Calculations on CaIrGe3 (I4mm, no. 107) with r2SCAN meta-GGA yield an interband part of Im ε(ω) at a photon energy of 3 eV of 15 and an interband part of Im ε(ω) at a photon energy of 5 eV of 8.4. With r²SCAN + SOC, we obtain for CrB-type VB (Cmcm) (remark: The undoped crystal's own electrons and holes change the coefficient by 10 μV/K or more up to 10²¹ per cm³ at 300 K, up to 10²¹ at 600 K and up to 10²¹ at 900 K, and the second set's often at heavier doping and lower temperature too. Those values, of which some even have their sign reversed, hang on the overlap, and on giving electrons and holes the same relaxation time. r2SCAN can close a real gap. HSE06 gives these bands no gap) a thermopower S (undoped, c direction, 300 K) of -15 μV/K, a thermopower S (undoped, c direction, 600 K) of -25 μV/K and a thermopower S (undoped, c direction, 900 K) of -29 μV/K. Calculations on CdGaSbSe (R3m, no. 160) with PET-OMAD-S (machine-learned potential) yield a lowest zone-centre optic mode frequency (negative when imaginary) of 37.41 1/cm. Calculations on TiNbV (P4/nmm, no. 129) with r2SCAN meta-GGA yield an elastic constant C11 of 203 GPa, an elastic constant C12 of 85.2 GPa, an elastic constant C13 of 93.1 GPa, an elastic constant C33 of 200 GPa, an elastic constant C44 of 19.2 GPa and an elastic constant C66 of 47.4 GPa. Calculations on KMo6N9 (P-62m) with r2SCAN meta-GGA yield a crystal density of 5.88 g/cm^3, an energy relative to the most stable decomposition products of 134 meV atom⁻¹, a cohesive energy Ec of 5.27 eV/atom and an electronic DOS g(EF) of 0.41 per eV per atom. With r2SCAN meta-GGA, we obtain for Ca2Au3Bi (P6/mmm, no. 191) an interband part of Im ε(ω) at a photon energy of 3 eV of 13 and an interband part of Im ε(ω) at a photon energy of 5 eV of 5.4. Calculations on an Y2RhB10(010) slab (Pbam, no. 55) (terminated by B over Rh and, on the other side, terminated by 2 B over Y) with r2SCAN meta-GGA yield an average surface energy of 2.38 J m⁻² and a tensile surface stress averaged over both faces and all in-plane directions of 1.2 N/m. Calculations on Be3Al2SiS8 (P-4) with r2SCAN meta-GGA yield a mean atomic volume of 18.0 Å^3/atom. With r2SCAN meta-GGA, we obtain for the (010) surface of Sc3Se (Cmcm) (remark: on the second side of (010), next to Sc) an Ea(NH3* dissociation, r2SCAN) of 0.65 eV, a DFT-r2SCAN energy of side-by-side NH3 dissociation products of -2.55 eV and a r2SCAN TS energy for NH3 dissociation relative to the gas-phase molecule and clean surface of -0.53 eV. With r2SCAN meta-GGA, we obtain for a V3Co20B6(110) slab (Fm-3m, no. 225) (terminated by V3Co6B2 over Co and, on the other side, terminated by Co over 4 Co) an average surface energy of 2.82 J m⁻² and a tensile surface stress averaged over both faces and all in-plane directions of 1.7 N/m. Calculations on Ni2InGe (P21/m) with r2SCAN meta-GGA yield an interband part of Im ε(ω) at a photon energy of 0.5 eV of 39, an interband part of Im ε(ω) at a photon energy of 0.75 eV of 36, an interband part of Im ε(ω) at a photon energy of 1 eV of 27, an interband part of Im ε(ω) at a photon energy of 1.25 eV of 20, an interband part of Im ε(ω) at a photon energy of 1.5 eV of 18 and an interband part of Im ε(ω) at a photon energy of 2 eV of 14. Calculations on ordered CdS0.5Se0.25Te0.25 (Cm, no. 8) with optB88-vdW yield a lowest zone-centre optic mode frequency (negative when imaginary) of 16.59 1/cm. With HSE06 on a learned potential's paths, we obtain for O diffusion via vacancies in Ba2InAlO5 (P63/mmc, no. 194) (ion charge: -2, path: the easiest) an Em of 0.50 eV. Calculations on CaNi4As3 (P4/mmm, no. 123) with r2SCAN meta-GGA yield a Tc (μ* = 0.10) of 2.3 K and a Tc (μ* = 0.16) of 0.88 K. With DFT (PBEsol), we obtain for CaCu2Zn2 (I4/mmm, no. 139) a mean atomic volume of 16.9 Å^3/atom. With r²SCAN+rVV10, we obtain for HfSnSe4 (C2/m) a mean onsite force constant of the hafnium atoms of 124 N/m, a mean onsite force constant of the tin atoms of 132 N/m and a mean onsite force constant of the selenium atoms of 104 N/m.